Simulation summary

crystal & symmetry & functional & result \\
\hline
Sr$_{2}$Zn$_{2}$In$_{2}$Al$_{3}$Ga & C2 & DFT (PBEsol) & bulk modulus B 54 GPa \\
ruthenium gallium germanide Ru$_{3}$Ga$_{2}$Ge & Cmmm & r2SCAN meta-GGA & position of the reflectivity dip 680 nm; reflectivity at the bottom of the spectral dip 25 % \\